Calculated properties

With HSE06 + SOC, we obtain for the Zn₀.₂₅Mg₀.₇₅S₀.₇₅Se₀.₂₅/Ge interface on GaAs(110) a VBO (Zn₀.₂₅Mg₀.₇₅S₀.₇₅Se₀.₂₅ − Ge) of -2.677 eV, a calculated energy gap of Zn₀.₂₅Mg₀.₇₅S₀.₇₅Se₀.₂₅ of 3.695 eV and a calculated energy gap of Ge of 0.711 eV.
With r2SCAN+rVV10 with HSE06 band edges, we obtain for P-4m2 AlGaAs2(100) [zincblende (110)] on R-3c AlF3(10-14) a VBO (AlGaAs₂ − AlF₃) of 7.21 eV and a CBO (AlGaAs₂ − AlF₃) of -1.79 eV.
Calculations on RuK₂RbO₄ (I4̄, no. 82) with r2SCAN shifted to the HSE06 gap yield a calculated absorption onset relative to the band gap of 0.03 eV, a linear absorption coefficient (direct transitions, 589 nm) of 0.00 per μm and an ideal PCE at 0.5 μm absorber thickness (direct transitions only) of 13.8 %.
With r2SCAN with HSE06 band edges, we obtain for a Li-on-Zn substitution in PtZnSr₃O₆ (R3̄c, no. 167) (in the growth limit that most favours this defect) (remark: further charges may be stable) a defect formation energy of the 0 charge state for E_F at the valence band edge of 0.19 eV and a defect formation energy of the -1 charge state for E_F at the valence band edge of 1.05 eV.